DFT results

ordered Sb2Te1.5Se1.5 in R3m, #160 (temperature: 600, bands: hse06, doping: 20) was studied in Boltzmann transport at a constant relaxation time (r²SCAN's bands fitted to HSE06's, with spin-orbit coupling), where its Seebeck coefficient with 10²⁰ holes per cm³ at 600 K from the bands alone equals 168 μV/K, its conductivity mass with 10²⁰ holes per cm³ at 600 K equals 0.22 mₑ, its complexity factor with 10²⁰ holes per cm³ at 600 K equals 6.5, its peak power factor with holes at 600 K for 10 fs equals 36.5 μW/(cm K²), its peak power factor with holes at 600 K for 10 fs along the best axis equals 40.9 μW/(cm K²) and its ratio of the best axis's peak power factor with holes at 600 K to the worst axis's at that doping equals 1.5.